Task: estimate the r2SCAN meta-GGA result for CsBaCa2SiAs (space group P4/nmm).
Answer: shear modulus G 14 GPa and Young's modulus of elasticity 36 GPa

Q: What does r²SCAN+rVV10 give for Ga5As3Se3 (space group Pmm2)?
A: The shear modulus G is 32 GPa and the Young's modulus of elasticity is 79 GPa.

Q: What does r2SCAN meta-GGA give for Ta2WC2 (space group Pnma)?
A: The shear modulus G is 165 GPa and the Young's modulus of elasticity is 421 GPa.

Task: estimate the r2SCAN meta-GGA result for Mg2Sc3VS8 (space group R-3m).
Answer: shear modulus G 28.4 GPa, Young's modulus of elasticity 75.9 GPa, ν 0.34, D_calc 2.77 g/cc, B 77.3 GPa and universal anisotropy index A^U 0.88